Calculated properties

[r²SCAN] Mg2RuGe (P63/mmc, hexagonal): photon-energy span of the hyperbolic band = 0.17 eV, C* = 7, CIELAB L* = 75, a* (+ red, − green) = 0.00, b* = 7, lowest plasma energy ħω_p over all polarisations = 3.27 eV